Simulation summary

[AM05] ordered MgCdSnSe₂.₅S₀.₅ (Cm) (remark: doubtful: it includes the strain energy of another functional's geometry): ΔE_mix vs. P3m1 MgCdSnS₃ and P3m1 MgCdSnSe₃ = 2.804 meV atom⁻¹